the study of adsorption in HSE06+D4 (starting from r²SCAN's structures) predicts that the (0001) hexagonal Zr2N2Te surface (space group P63/mmc) has an adsorption energy of H by HSE06+D4 of -0.22 eV.
the study of adsorption in HSE06+D4 (starting from r²SCAN's structures) predicts that the (112) tetragonal YRh3P surface (space group I4mm) has an adsorption energy of H by HSE06+D4 of -0.96 eV.